First-principles data

[r2SCAN meta-GGA] MgAl2SiN4 (Pmn21): conventional cell volume (Z = 2) = 168.0 Å³, volume per atom = 10.50 Å³
[DFT-LDA] Co3Ni (R-3m): cell volume V (hexagonal axes) = 120.2 Å³, number of atoms in the cell = 12